| Compound | Space group | System | Method | ΔM_tot of the cell on adding one Mg atom [μB] |
|---|---|---|---|---|
| Cd5TeSe4 | P3m1 | interstitial Mg | r²SCAN+rVV10 | 0.00 |